First-principles data

YGa4 [P21/m] | DFT (r2SCAN) | unit cell volume: 196.1 Å³ | number of formula units Z: 2
CoRuPd₄Al₆ [I4/mmm, no. 139] | DFT (LDA) | cell volume V (Z = 2): 317.0 Å³ | volume per atom: 13.21 Å³
InGaPSb [P21/m] | PET-OMat-S (machine-learned potential) | cell volume V (8 atoms): 192.1 Å³
SrCd₂P₂ [P3̄m1, no. 164] | SevenNet-0 (machine-learned potential) | cell volume: 122.4 Å³ | number of formula units Z: 1
rock-salt ScN [Fm-3m] | DFT (PBEsol) | volume of the conventional unit cell: 89.05 Å³ | number of atoms in the cell: 8 | volume per atom: 11.13 Å³
Mn5Si3-type Ti₅Si₃ | r²SCAN+D3 | conventional cell volume: 240.6 Å³ | number of formula units Z: 2
AgZnGaS₃ [P2₁, no. 4] | r²SCAN+rVV10 | unit cell volume: 494.2 Å³ | number of formula units Z: 4
Hg₄OF₆ [P6₃mc, no. 186] | DFT (r2SCAN) | unit cell volume (22 atoms): 315.7 Å³
TmNiGa₄ [Cmcm, no. 63] | DFT (r2SCAN) | cell volume: 394.1 Å³ | number of atoms in the cell: 24
CuPtAl₁₂ [R3̄, no. 148] | MACE-MPA-0 (machine-learned potential) | conventional cell volume (hexagonal axes, Z = 3): 661.3 Å³
RuRhCo [P3m1] | DFT (PBEsol) | unit-cell volume (6 atoms): 75.49 Å³
Hf₇Te [Fm3̄m, no. 225] | DFT (r2SCAN) | unit cell volume: 698.2 Å³ | number of formula units Z: 4
CuAs₂O₆ [P3̄1m, no. 162] | DFT (PBEsol) | cell volume (Z = 1): 88.83 Å³ | volume per atom: 9.870 Å³
TaNbPt₈ [P4/m, no. 83] | MS0 | cell volume (10 atoms): 151.1 Å³ | volume per atom: 15.11 Å³
Sc₆Au₅Cd [Cmmm, no. 65] | DFT (r2SCAN) | volume of the conventional unit cell: 473.5 Å³ | number of formula units Z: 2 | volume per atom: 19.73 Å³
TiIrCoPt [F4̄3m, no. 216] | DFT (PBEsol) | unit cell volume (Z = 4): 222.5 Å³ | volume per atom: 13.91 Å³
CrNbVN₃ [P6̄, no. 174] | PET-OMat-S (machine-learned potential) | volume of the conventional unit cell: 60.57 Å³ | number of formula units Z: 1
Zn₄TeSSe₂ [Cm, no. 8] | PET-OMat-S (machine-learned potential) | cell volume V: 773.0 Å³ | number of formula units Z: 4 | volume per atom: 24.15 Å³
ZrMoN2 [P-6m2] | PET-MAD-S 1.6 (machine-learned potential) | volume of the conventional unit cell: 44.44 Å³ | number of formula units Z: 1
Cs₂AgInCl₆ double perovskite [Fm3̄m, no. 225] | HSEsol | unit-cell volume (40 atoms): 1124 Å³
YZn2AlGa [Pmm2] | PET-OMat-S (machine-learned potential) | unit cell volume: 184.9 Å³ | number of formula units Z: 2
Pt₈Cu [I4/mmm, no. 139] | EAM (force field) | conventional cell volume (Z = 2): 261.9 Å³
K₂BaNpF₈ [I4̄m2, no. 119] | r²SCAN+U | conventional cell volume: 421.4 Å³ | number of atoms in the cell: 24 | volume per atom: 17.56 Å³
NaInO₂ [P4mm, no. 99] | DFT (PBEsol) | volume of the conventional unit cell: 57.25 Å³ | number of atoms in the cell: 4
CaGeSn₂O₆ [P4/mmm, no. 123] | DFT (PBE) | cell volume V: 134.0 Å³ | number of formula units Z: 1
ZrSnO₄ [I4₁md, no. 109] | DFT (LDA) | cell volume (Z = 4): 294.4 Å³
Ca₆ZrSe₈ [Fm3̄m, no. 225] | DFT (r2SCAN) | volume of the unit cell: 1634 Å³ | number of formula units Z: 4 | volume per atom: 27.24 Å³
GdAsO4 [I41/amd] | SOGGA11 | unit cell volume: 358.0 Å³ | number of atoms in the cell: 24
Ba₂Zr₂N₅ [P4/mmm, no. 123] | DFT (r2SCAN) | cell volume V (9 atoms): 159.0 Å³ | volume per atom: 17.67 Å³
Ag2TiIn [Fm-3m] | DFT (r2SCAN) | unit cell volume (16 atoms): 289.8 Å³ | volume per atom: 18.11 Å³
PbHgTe₂ [C2, no. 5] | DFT (PBEsol) | cell volume (24 atoms): 722.9 Å³
NiSi [Fm3̄m, no. 225] | GFN1-xTB (tight binding) | cell volume V: 116.0 Å³ | number of atoms in the cell: 8